Calculated properties

RbMnPdCl6 (Cm, no. 8) | r2SCAN+U+rVV10 | ΔE_hull: 35 meV/atom | ρ: 3.45 g/cc
Tl2MoCl6 (I4/mmm, no. 139) | r2SCAN+U+rVV10 | ΔE_hull: 0.0 meV/atom | ρ: 5.09 g/cc | ΔHf (incl. SOC): -1.151 eV atom⁻¹
Cs2Re2S5 (R-3c, no. 167) | r2SCAN+rVV10 | ΔE_hull: 16 meV/atom | E_coh: 4.61 eV atom⁻¹ | ρ: 5.14 g/cc | ΔHf (incl. SOC): -0.931 eV atom⁻¹
CuPd3F9 (Cc, no. 9) | DFT (r2SCAN) | ΔE_hull: 136 meV/atom | E_coh: 3.25 eV atom⁻¹ | ρ: 4.82 g/cc
Cs3HClF (P21/m) | r2SCAN+rVV10 | ΔE_hull: 58 meV/atom | E_coh: 2.94 eV atom⁻¹ | ρ: 3.82 g/cc
LiCmSe2 (I41/amd) | DFT (r2SCAN) | ΔE_hull: 10 meV/atom | E_coh: 4.44 eV atom⁻¹ | ρ: 6.95 g/cc | total magnetization: 0.00 μB per formula unit | ΔHf (incl. SOC): -1.825 eV atom⁻¹
C17H14ClNO5 (P-1, no. 2) | r2SCAN+rVV10 | ΔE_hull: 272 meV/atom | E_coh: 5.11 eV atom⁻¹ | ρ: 1.50 g/cc
Rb2CuBrCl3 (Aea2, no. 41) | r2SCAN+U+rVV10 | ΔE_hull: 2 meV/atom | ρ: 3.48 g/cc
Cs8Sb2Po (Immm) | r2SCAN+rVV10 | ΔE_hull: 3 meV/atom | E_coh: 2.02 eV atom⁻¹ | ρ: 4.53 g/cc | ΔHf (incl. SOC): -0.712 eV atom⁻¹
CrWO4 (P21/c, no. 14) | r2SCAN+U | ΔE_hull: 34 meV/atom | ρ: 7.74 g/cc
NaCN2H (Pbcm, no. 57) | DFT (r2SCAN) | ΔE_hull: 41 meV/atom | E_coh: 4.47 eV atom⁻¹ | ρ: 1.84 g/cc
C6H10AuCl (P41, no. 76) | r2SCAN+rVV10 | ΔE_hull: 158 meV/atom | E_coh: 4.23 eV atom⁻¹ | ρ: 2.78 g/cc | ΔHf (incl. SOC): -0.071 eV atom⁻¹